Computed values

Task: estimate the r2SCAN+rVV10 result for YLa₃Ba₄Te₈ [R3̄m, rhombohedral].
Answer: plasma frequency 3.38 eV, rms Fermi velocity 5.75 ×10⁵ m/s, resistivity times mean free path 25.9 ×10⁻¹⁶ Ω m², lowest plasma frequency 3.16 eV, highest plasma frequency 3.48 eV and resistivity times mean free path along best axis 24.7 ×10⁻¹⁶ Ω m²

Task: estimate the DFT (r2SCAN) result for Ca2Ir3Ga [R-3m].
Answer: nearest neighbours (Ir–Ga) 2.59 Å and nearest neighbours (Ca–Ir) 3.02 Å

Q: What does r2SCAN+rVV10 give for 119Sn Mössbauer spectroscopy of SnMg₂Cl₆ [P3̄1m, trigonal]?
A: The isomer shift against CaSnO3 or SnO2 (Sn) is 4.42 mm/s, the quadrupole splitting (Sn) is 0.07 mm/s, the field gradient Vzz (Sn) is -0.87 ×10²¹ V/m² and the field gradient's asymmetry (Sn) is 0.00.

Q: What does r2SCAN+rVV10 with HSE06 band edges give for a Li_Cd center in Zn₃CdSe₄ [P4̄m2, tetragonal] (in the growth environment that most promotes this defect)?
A: The formation energy with Fermi level in mid gap is -0.06 eV.

Task: estimate the r2SCAN+U result for In₂MnZnO₆ [R3, rhombohedral].
Answer: Curie temperature 7.5 K, mean field temperature 12 K, Curie Weiss temperature 12 K, magnon bandwidth 5.1 meV, spin wave stiffness 4.7 meV Å² and exchange stiffness 0.05 pJ/m

Q: What does r2SCAN+rVV10 give for C₁₂H₁₁Fe₂NO₈S₂ [P1̄, triclinic]?
A: The field gradient Vzz (N) is -12.3 ×10²¹ V/m², the field gradient's asymmetry (N) is 0.02, the quadrupole coupling size (N) is 6.09 MHz and the highest NQR line (N) is 4.60 MHz.

Task: estimate the hybrid DFT (HSE06) result for BiZnSrH [P3m1, trigonal].
Answer: energy of formation -0.59 eV per atom

Task: estimate the DFT (PBEsol) result for the (10-10) surface of ScAgGe [P-62m] (7.9 Å film).
Answer: work function 3.85 eV